Within r2SCAN shifted to the HSE06 gap, AgV3O8 in C2/m, No. 12 is found to have a calculated E_onset − Eg of 0.22 eV, a direct absorption onset at α = 10 μm⁻¹ of 1.83 eV and an ideal solar cell efficiency η (thickness L = 0.5 μm, direct absorption) of 27.6 %.